Calculated properties

PBEsol interface line-up with HSE06 oxide band edges gives the TiN/HfO2 (2.2 nm)/SiO2 (0.7 nm) stack with 1 Al and 2 Zr in the cap plane, 3 vacancies in the oxygen plane, 4 vacancies in the contact plane and 2 O in the second plane an EWF of 4.04 eV.